{"compound": "Hf3O3N2", "space_group": "Cm, monoclinic", "system": "point defect N_i", "method": "r2SCAN with HSE06 band edges", "number of unpaired electrons (q = +3)": 0.00, "number of unpaired electrons (q = +1)": 0.00, "number of unpaired electrons (q = 0)": 1, "number of unpaired electrons (q = -1)": 0.00, "number of unpaired electrons (q = -3)": 0.00}
{"compound": "YAB (YAl3(BO3)4)", "space_group": "R32", "system": "Mg on Y's site", "method": "r2SCAN with HSE06 band edges", "remark": "further charges may be stable", "number of unpaired electrons (q = 0)": 1, "number of unpaired electrons (q = -1)": 0.00}
{"compound": "wurtzite beryllium selenide", "space_group": "P63mc, hexagonal", "system": "point defect V_Se", "method": "r2SCAN with HSE06 band edges", "remark": "further charges may be stable", "number of unpaired electrons (q = +2)": 0.00, "number of unpaired electrons (q = +1)": 1, "number of unpaired electrons (q = 0)": 0.00, "number of unpaired electrons (q = -2)": 0.00}
{"compound": "B-Nb2O5", "space_group": "C2/c", "system": "W on Nb's site", "method": "r2SCAN with HSE06 band edges", "remark": "further charges may be stable", "number of unpaired electrons (q = +1)": 0.00, "number of unpaired electrons (q = 0)": 1}
{"compound": "Bi2Si3O9", "space_group": "P63/m, hexagonal", "system": "point defect Pb_Bi", "method": "r2SCAN with HSE06 band edges", "number of unpaired electrons (q = +1)": 0.00, "number of unpaired electrons (q = 0)": 1, "number of unpaired electrons (q = -1)": 0.00}
{"compound": "Sc3GaO6", "space_group": "R-3, rhombohedral", "system": "point defect Sc_i", "method": "r2SCAN with HSE06 band edges", "remark": "further charges may be stable", "number of unpaired electrons (q = +3)": 0.00, "number of unpaired electrons (q = +1)": 0.00, "number of unpaired electrons (q = 0)": 1}
{"compound": "Li4Ta3NbO12", "space_group": "R3", "system": "O vacancy, site 9b at 0.05 0.34 0.61", "method": "r2SCAN with HSE06 band edges", "remark": "further charges may be stable", "number of unpaired electrons (q = +2)": 0.00, "number of unpaired electrons (q = +1)": 1}
{"compound": "La2SiO4Se", "space_group": "Pbcm", "system": "O vacancy, site 8e at 0.23 0.58 0.03", "method": "r2SCAN with HSE06 band edges", "number of unpaired electrons (q = +2)": 0.00, "number of unpaired electrons (q = 0)": 0.00, "number of unpaired electrons (q = -1)": 1, "number of unpaired electrons (q = -2)": 0.00}
{"compound": "KErO2", "space_group": "R-3m, rhombohedral", "system": "point defect N_O", "method": "r2SCAN with HSE06 band edges", "number of unpaired electrons (q = +2)": 1, "number of unpaired electrons (q = +1)": 2, "number of unpaired electrons (q = 0)": 1, "number of unpaired electrons (q = -1)": 0.00}
{"compound": "Ag4CdSi2S7", "space_group": "Cc, monoclinic", "system": "point defect Co_Cd", "method": "r2SCAN with HSE06 band edges", "remark": "further charges may be stable", "number of unpaired electrons (q = 0)": 3, "number of unpaired electrons (q = -1)": 2}
{"compound": "MgTeO4", "space_group": "P2/c, monoclinic", "system": "point defect Al_Mg", "method": "r2SCAN with HSE06 band edges", "remark": "further charges may be stable", "number of unpaired electrons (q = +1)": 0.00, "number of unpaired electrons (q = 0)": 1}
{"compound": "beta-yttrium(III) fluoride", "system": "point defect Y_i", "method": "r2SCAN with HSE06 band edges", "number of unpaired electrons (q = +3)": 0.00, "number of unpaired electrons (q = +2)": 1, "number of unpaired electrons (q = +1)": 0.00, "number of unpaired electrons (q = 0)": 1, "number of unpaired electrons (q = -1)": 0.00, "number of unpaired electrons (q = -2)": 1}
{"compound": "K3(SeO4)F", "space_group": "I4/mcm, tetragonal", "system": "point defect Sr_K, Wyckoff site 8h, x = 0.19, y = 0.69, z = 0", "method": "r2SCAN with HSE06 band edges", "number of unpaired electrons (q = +1)": 0.00, "number of unpaired electrons (q = 0)": 1, "number of unpaired electrons (q = -1)": 0.00}
{"compound": "Ca3VN3", "space_group": "Cmcm, orthorhombic", "system": "point defect S_N, 8g site at (0.19, 0.62, 0.25)", "method": "r2SCAN with HSE06 band edges", "number of unpaired electrons (q = +1)": 0.00, "number of unpaired electrons (q = 0)": 1}
{"compound": "Mg3TeSe2", "space_group": "Cc", "system": "Te vacancy", "method": "r2SCAN+rVV10 with HSE06 band edges", "remark": "further charges may be stable", "number of unpaired electrons (q = +2)": 0.00, "number of unpaired electrons (q = 0)": 0.00, "number of unpaired electrons (q = -1)": 1}
{"compound": "Sr4Cu2O7", "space_group": "P21/c, monoclinic", "system": "point defect H_i", "method": "r2SCAN with HSE06 band edges", "number of unpaired electrons (q = +1)": 0.00, "number of unpaired electrons (q = 0)": 1}
{"compound": "yttrium pentaphosphide (YP5)", "space_group": "P21/m, monoclinic", "system": "point defect C_P, Wyckoff 4f, x = 0.38, y = 0.59, z = 0.05", "method": "r2SCAN with HSE06 band edges", "number of unpaired electrons (q = +1)": 0.00, "number of unpaired electrons (q = 0)": 1, "number of unpaired electrons (q = -1)": 0.00}
{"compound": "MgSnO3", "space_group": "R3c", "system": "Mg on Sn's site", "method": "r2SCAN with HSE06 band edges", "remark": "further charges may be stable", "number of unpaired electrons (q = +2)": 0.00, "number of unpaired electrons (q = 0)": 0.00, "number of unpaired electrons (q = -1)": 1, "number of unpaired electrons (q = -2)": 0.00}
{"compound": "AgBi4F13", "space_group": "I-4, tetragonal", "system": "point defect Bi_i", "method": "r2SCAN with HSE06 band edges", "remark": "further charges may be stable", "number of unpaired electrons (q = +3)": 0.00, "number of unpaired electrons (q = +2)": 1, "number of unpaired electrons (q = +1)": 0.00, "number of unpaired electrons (q = -3)": 0.00}
{"compound": "MgCN2", "space_group": "P63/mmc", "system": "Zn on Mg's site", "method": "r2SCAN with HSE06 band edges", "number of unpaired electrons (q = 0)": 0.00, "number of unpaired electrons (q = -1)": 1}
{"compound": "Ag2CuAsO4", "space_group": "P1", "system": "Si on As's site", "method": "r2SCAN with HSE06 band edges", "remark": "further charges may be stable", "number of unpaired electrons (q = 0)": 1, "number of unpaired electrons (q = -1)": 0.00}
{"compound": "alpha-aluminium trifluoride", "space_group": "R-3c, rhombohedral", "system": "point defect Cu_i", "method": "r2SCAN with HSE06 band edges", "number of unpaired electrons (q = +2)": 1, "number of unpaired electrons (q = +1)": 0.00, "number of unpaired electrons (q = 0)": 1, "number of unpaired electrons (q = -1)": 0.00}
{"compound": "α-Al2O3", "space_group": "R-3c", "system": "Na on Al's site", "method": "r2SCAN with HSE06 band edges", "remark": "further charges may be stable", "number of unpaired electrons (q = -1)": 1, "number of unpaired electrons (q = -2)": 0.00}
{"compound": "Cu2HfTe2S", "space_group": "C2/m, monoclinic", "system": "point defect H_i", "method": "r2SCAN with HSE06 band edges", "number of unpaired electrons (q = +1)": 0.00, "number of unpaired electrons (q = 0)": 1}
{"compound": "BaPd(PO4)2", "space_group": "C2/m", "system": "Pd vacancy", "method": "r2SCAN with HSE06 band edges", "number of unpaired electrons (q = 0)": 2, "number of unpaired electrons (q = -1)": 1, "number of unpaired electrons (q = -2)": 2, "number of unpaired electrons (q = -3)": 1}
{"compound": "Y3GaS6", "space_group": "Cmc21, orthorhombic", "system": "point defect Zr_Y, Wyckoff site 4a, x = 0, y = 0.1, z = 0", "method": "r2SCAN with HSE06 band edges", "number of unpaired electrons (q = +1)": 0.00, "number of unpaired electrons (q = 0)": 1, "number of unpaired electrons (q = -1)": 0.00}
{"compound": "Ag2BeSnSe4", "space_group": "I-42m, tetragonal", "system": "point defect V_Be", "method": "r2SCAN+rVV10 with HSE06 band edges", "number of unpaired electrons (q = 0)": 0.00, "number of unpaired electrons (q = -1)": 1, "number of unpaired electrons (q = -2)": 0.00}
{"compound": "zinc selenite (ZnSeO3)", "space_group": "Pnma, orthorhombic", "system": "point defect Li_Zn", "method": "r2SCAN with HSE06 band edges", "remark": "further charges may be stable", "number of unpaired electrons (q = 0)": 1, "number of unpaired electrons (q = -1)": 0.00}
{"compound": "LuGG garnet", "system": "point defect O_i", "method": "r2SCAN with HSE06 band edges", "number of unpaired electrons (q = +2)": 0.00, "number of unpaired electrons (q = +1)": 1, "number of unpaired electrons (q = 0)": 0.00, "number of unpaired electrons (q = -2)": 0.00}
{"compound": "RbDyO2", "space_group": "R-3m", "system": "Rb vacancy", "method": "r2SCAN with HSE06 band edges", "remark": "further charges may be stable", "number of unpaired electrons (q = 0)": 1, "number of unpaired electrons (q = -1)": 0.00}
{"compound": "SrBe2N2", "space_group": "I4/mcm, tetragonal", "system": "point defect Mn_Be", "method": "r2SCAN with HSE06 band edges", "remark": "further charges may be stable", "number of unpaired electrons (q = 0)": 3}
{"compound": "zincblende magnesium telluride", "system": "point defect Li_Mg", "method": "r2SCAN+rVV10 with HSE06 band edges", "remark": "further charges may be stable", "number of unpaired electrons (q = 0)": 1, "number of unpaired electrons (q = -1)": 0.00}